First-principles data

Tc2P3 (C2/m) by r2SCAN → permittivity at 633 nm (ε1) 16, permittivity at 633 nm (ε2) 12
GeSe<sub>2</sub>F<sub>5</sub> (C2/m, no. 12) by r2SCAN+rVV10 → permittivity at 633 nm (ε1) 4.1, permittivity at 633 nm (ε2) 0.52
La<sub>5</sub>Se<sub>5</sub>S (C2/m, no. 12) by r2SCAN+rVV10 → permittivity at 633 nm (ε1) 2.6, permittivity at 633 nm (ε2) 1.5
ordered La<sub>3</sub>PSe<sub>1.5</sub>S<sub>0.5</sub> (C2/m, no. 12) by r2SCAN+rVV10 → permittivity at 633 nm (ε1) 2.0, permittivity at 633 nm (ε2) 1.4
CaY<sub>2</sub>Si<sub>2</sub> (P4/mbm, no. 127) by r2SCAN → permittivity at 633 nm (ε1) 5.8, permittivity at 633 nm (ε2) 17
HgGeSb<sub>2</sub> (I-42d, no. 122) by r2SCAN+rVV10 → permittivity at 633 nm (ε1) 11, permittivity at 633 nm (ε2) 12
Ca<sub>2</sub>ZnAl<sub>2</sub> (Immm, no. 71) by r2SCAN → permittivity at 633 nm (ε1) -6.9, permittivity at 633 nm (ε2) 16
Sr2Ag4InAl3 (P-4m2) by r2SCAN → permittivity at 633 nm (ε1) -14, permittivity at 633 nm (ε2) 13
Mg4Ga2N (I41/amd) by r2SCAN → permittivity at 633 nm (ε1) 9.6, permittivity at 633 nm (ε2) 26
TaPt8 (I4/mmm) by r2SCAN → permittivity at 633 nm (ε1) -6.4, permittivity at 633 nm (ε2) 26
Ca<sub>2</sub>AuGe<sub>3</sub> (Fmmm, no. 69) by r2SCAN → permittivity at 633 nm (ε1) 13, permittivity at 633 nm (ε2) 14
Ca<sub>3</sub>Ag<sub>2</sub>Au<sub>2</sub> (Cmmm, no. 65) by r2SCAN → permittivity at 633 nm (ε1) -7.9, permittivity at 633 nm (ε2) 7.0
LaPdZn<sub>2</sub>Ga (Imm2, no. 44) by r2SCAN → permittivity at 633 nm (ε1) -8.6, permittivity at 633 nm (ε2) 13
La<sub>2</sub>Pd<sub>6</sub>Ge<sub>3</sub> (P-62m, no. 189) by r2SCAN → permittivity at 633 nm (ε1) 0.67, permittivity at 633 nm (ε2) 20
La4SnSbTe2 (P2/m) by r2SCAN+rVV10 → permittivity at 633 nm (ε1) 8.0, permittivity at 633 nm (ε2) 7.9
Sr<sub>2</sub>MgAg<sub>4</sub>Sn<sub>3</sub> (P-4m2, no. 115) by r2SCAN → permittivity at 633 nm (ε1) -4.1, permittivity at 633 nm (ε2) 10